Simulation summary

* rhombohedral Al2LaNdO6 (R32): DFT (r2SCAN) unit cell volume (hexagonal axes) 323.1 Å³, number of atoms in the cell 30, volume per atom 10.77 Å³
* UCu5 (F-43m): LDA+SOC unit cell volume 320.0 Å³, number of formula units Z 4
* hexagonal InO2SeZr4 (P-6m2): DFT (r2SCAN) unit cell volume (Z = 1) 134.9 Å³
* tetragonal PtSrTa (P4/nmm): DFT (LDA) unit cell volume 145.7 Å³, number of formula units Z 2, volume per atom 24.29 Å³
* hexagonal N6Nb5V (P-62m): DFT (r2SCAN) unit cell volume (Z = 1) 123.9 Å³, volume per atom 10.33 Å³
* B5As4P (I-4m2): hybrid DFT (HSE06) unit cell volume 263.2 Å³, number of atoms in the cell 20
* monoclinic BO12S3Y (C2/c): DFT (r2SCAN) unit cell volume (136 atoms) 1693 Å³, volume per atom 12.45 Å³
* Cs2Nd2PaS6 (C2/m): r2SCAN+rVV10 unit cell volume (22 atoms) 726.7 Å³
* rhombohedral CdHgS5Zn3 (R3m): DFT (r2SCAN) unit cell volume (hexagonal axes) 656.9 Å³, number of formula units Z 3, volume per atom 21.90 Å³
* tetragonal Mg3Ni2Rh (P4/mmm): DFT (PBEsol) unit cell volume 83.87 Å³, number of atoms in the cell 6
* monoclinic Cs4Mo3O20W3 (C2): DFT (r2SCAN) unit cell volume 1178 Å³, number of formula units Z 2
* rhombohedral IrO3Ti (R3): DFT (PBE) unit cell volume (hexagonal axes) 328.8 Å³, number of formula units Z 6
* tetragonal GaInSe4Tl2 (I-42m): DFT (r2SCAN) unit cell volume 445.0 Å³, number of atoms in the cell 16, volume per atom 27.81 Å³
* hexagonal N6Re3Zr (P63/mcm): DFT (r2SCAN) unit cell volume 229.6 Å³, number of formula units Z 2, volume per atom 11.48 Å³
* tetragonal CuGaI4 (I-4): DFT (PBEsol) unit cell volume 425.6 Å³, number of formula units Z 2
* beta-GaS (P63/mmc): HSE06+D3 unit cell volume 167.0 Å³, number of atoms in the cell 8
* cubic perovskite NbO3Sr (Pm-3m): PET-OMat-S (machine-learned potential) unit cell volume 68.38 Å³, number of atoms in the cell 5, volume per atom 13.68 Å³
* orthorhombic CSi6Sn3 (Imm2): DFT (PBEsol) unit cell volume (Z = 2) 430.6 Å³
* tetradymite (Bi14Te13S8) (R-3): r2SCAN+D4 unit cell volume (hexagonal axes, 105 atoms) 3372 Å³
* rhombohedral In2STe (R-3m): SevenNet-0 (machine-learned potential) unit cell volume (hexagonal axes) 327.2 Å³, number of atoms in the cell 12
* hexagonal Co3GeTa2 (P63/mmc): DFT (PBE) unit cell volume (12 atoms) 158.2 Å³
* CdSc2S4 (Fd-3m): r2SCAN+rVV10 unit cell volume 1238 Å³, number of atoms in the cell 56
* BaMg3O4 (Cmmm): DFT (PBEsol) unit cell volume (Z = 2) 198.8 Å³, volume per atom 12.43 Å³
* cubic Na7W (Pm-3): PET-OMAD-S (machine-learned potential) unit cell volume (8 atoms) 223.5 Å³
* Zr2N2O (I4/mmm): DFT (PBEsol) unit cell volume 175.6 Å³, number of atoms in the cell 10
* trigonal MoP2Se2 (P3m1): r2SCAN+D4 unit cell volume (Z = 1) 105.5 Å³, volume per atom 21.11 Å³
* Ba2AlTaO6 (Fm-3m): DFT (LDA) unit cell volume (40 atoms) 491.3 Å³
* rhombohedral InN5Y4 (R-3m): PET-OMat-S (machine-learned potential) unit cell volume (hexagonal axes) 431.2 Å³, number of formula units Z 3
* Na4Tl2Cr2O7 (P2/c): PBE+U unit cell volume (30 atoms) 506.1 Å³
* rock-salt burnt lime: MACE-MPA-0 (machine-learned potential) unit cell volume 112.8 Å³, number of atoms in the cell 8
* cubic InPd (P213): DFT (r2SCAN) unit cell volume (8 atoms) 142.9 Å³
* orthorhombic GdLi5O4 (Pmmn): PBE+U unit cell volume (20 atoms) 248.4 Å³, volume per atom 12.42 Å³